{"compound": "AlPdLiF6", "space_group": "P-31c", "method": "r2SCAN", "vibrational contribution to the entropy at 50 K [J/(mol K)]": 9.0, "vibrational contribution to the entropy at 100 K [J/(mol K)]": 39.6, "vibrational contribution to the entropy at 200 K [J/(mol K)]": 113.4, "vibrational contribution to the entropy at 298 K [J/(mol K)]": 178.2, "vibrational contribution to the entropy at 600 K [J/(mol K)]": 316.8, "vibrational contribution to the entropy at 1000 K [J/(mol K)]": 426.6}
{"compound": "MnZn4OS4", "space_group": "Cm", "method": "r2SCAN", "vibrational contribution to the entropy at 50 K [J/(mol K)]": 30, "vibrational contribution to the entropy at 100 K [J/(mol K)]": 91, "vibrational contribution to the entropy at 200 K [J/(mol K)]": 202, "vibrational contribution to the entropy at 298 K [J/(mol K)]": 286, "vibrational contribution to the entropy at 600 K [J/(mol K)]": 449, "vibrational contribution to the entropy at 1000 K [J/(mol K)]": 574}
{"compound": "CuAlHfS4", "space_group": "Imma", "method": "r2SCAN", "vibrational contribution to the entropy at 50 K [J/(mol K)]": 19.6, "vibrational contribution to the entropy at 100 K [J/(mol K)]": 60.9, "vibrational contribution to the entropy at 200 K [J/(mol K)]": 139.3, "vibrational contribution to the entropy at 298 K [J/(mol K)]": 198.8, "vibrational contribution to the entropy at 600 K [J/(mol K)]": 313.6, "vibrational contribution to the entropy at 1000 K [J/(mol K)]": 401.1}
{"compound": "VAlGd3S7", "space_group": "P63", "method": "r2SCAN", "vibrational contribution to the entropy at 50 K [J/(mol K)]": 35, "vibrational contribution to the entropy at 100 K [J/(mol K)]": 109, "vibrational contribution to the entropy at 200 K [J/(mol K)]": 248, "vibrational contribution to the entropy at 298 K [J/(mol K)]": 352, "vibrational contribution to the entropy at 600 K [J/(mol K)]": 548, "vibrational contribution to the entropy at 1000 K [J/(mol K)]": 698}
{"compound": "BiYCaSrO6", "space_group": "P-1", "method": "r2SCAN", "vibrational contribution to the entropy at 50 K [J/(mol K)]": 17, "vibrational contribution to the entropy at 100 K [J/(mol K)]": 63, "vibrational contribution to the entropy at 200 K [J/(mol K)]": 157, "vibrational contribution to the entropy at 298 K [J/(mol K)]": 233, "vibrational contribution to the entropy at 600 K [J/(mol K)]": 390, "vibrational contribution to the entropy at 1000 K [J/(mol K)]": 513}
{"compound": "ZnH4P2O4", "space_group": "Pmma", "method": "r2SCAN+rVV10", "vibrational contribution to the entropy at 50 K [J/(mol K)]": 16, "vibrational contribution to the entropy at 100 K [J/(mol K)]": 53, "vibrational contribution to the entropy at 200 K [J/(mol K)]": 120, "vibrational contribution to the entropy at 298 K [J/(mol K)]": 172, "vibrational contribution to the entropy at 600 K [J/(mol K)]": 294, "vibrational contribution to the entropy at 1000 K [J/(mol K)]": 406}
{"compound": "TbH2Br", "space_group": "R-3m", "method": "r2SCAN+rVV10", "vibrational contribution to the entropy at 50 K [J/(mol K)]": 10.0, "vibrational contribution to the entropy at 100 K [J/(mol K)]": 30.8, "vibrational contribution to the entropy at 200 K [J/(mol K)]": 61.2, "vibrational contribution to the entropy at 298 K [J/(mol K)]": 83.2, "vibrational contribution to the entropy at 600 K [J/(mol K)]": 132.0, "vibrational contribution to the entropy at 1000 K [J/(mol K)]": 176.4}
{"compound": "SrNa2P4O12", "space_group": "P4/nbm", "method": "r2SCAN", "vibrational contribution to the entropy at 50 K [J/(mol K)]": 23, "vibrational contribution to the entropy at 100 K [J/(mol K)]": 86, "vibrational contribution to the entropy at 200 K [J/(mol K)]": 217, "vibrational contribution to the entropy at 298 K [J/(mol K)]": 329, "vibrational contribution to the entropy at 600 K [J/(mol K)]": 583, "vibrational contribution to the entropy at 1000 K [J/(mol K)]": 802}